Calculations on CrGa4Ge (P2221) with r2SCAN yield a conventional cell volume (72 atoms) of 1344 Å³.
Calculations on Co₂AgPd (P2₁/m) with PBEsol yield a conventional cell volume of 105.6 Å³, a number of atoms in the cell of 8 and a volume per atom of 13.20 Å³.
Calculations on V₇Pd₉ (I4/mmm) with r2SCAN yield a conventional cell volume (32 atoms) of 447.9 Å³.
Calculations on Ta3N5 (Cmcm) with LDA yield a conventional cell volume of 398.1 Å³ and a number of formula units Z of 4.
Calculations on Nb₃Rh (Fm3̄m) with LDA yield a conventional cell volume (16 atoms) of 256.0 Å³.
With r2SCAN, we obtain for double perovskite Ba₂ScNbO₆ a conventional cell volume (Z = 4) of 559.2 Å³.
With PBEsol, we obtain for thortveitite-type In₂Si₂O₇ a conventional cell volume of 265.2 Å³ and a number of formula units Z of 2.
Calculations on Th₂Ir₂C (P3̄m1) with r2SCAN yield a conventional cell volume of 105.1 Å³ and a number of atoms in the cell of 5.